DFT results

[MACE-MPA-0 (machine-learned potential)] indium gallium aluminum nitride InGa2Al3N6 in P1: cell volume (12 atoms) = 141.5 Å³
[DFT (r2SCAN)] Sm6Co2Ga intermetallic in Immm: unit cell volume (36 atoms) = 929.9 Å³
[rev-vdW-DF2] Sn3PtS7Se in P3m1: unit cell volume = 269.0 Å³, number of atoms in the cell = 12
[DFT-PBE] hafnium niobium carbide Hf3NbC4 in Pm-3m: unit-cell volume = 97.69 Å³, number of atoms in the cell = 8